Calculated properties

We ran r2SCAN meta-GGA on monoclinic Ca2Ni2Zn3 in C2/m and found that its nearest neighbours (Ni–Zn) is 2.41 Å and its nearest neighbours (Ca–Ni) is 2.80 Å.

We ran r2SCAN meta-GGA on LaAu2O4 in C2/c and found that its hole mass (at 7° from the normal to the ab plane) is 5.8 m_e, its hole mass (along b) is 6.7 m_e and its hole mass (at 7° from a) is 40 m_e.

When monoclinic Pt3IrSi2 in Cm is calculated with DFT (PBEsol) (remark: doubtful: it relaxed to a cell whose proportions differ from the given one's by over 8%), the bulk modulus is 247 GPa.

We ran r²SCAN+U on monoclinic Ca2BiMnO6 in C2/m (remark: has imaginary modes; without LO-TO splitting) and found that its highest zone-center phonon is 647 cm⁻¹.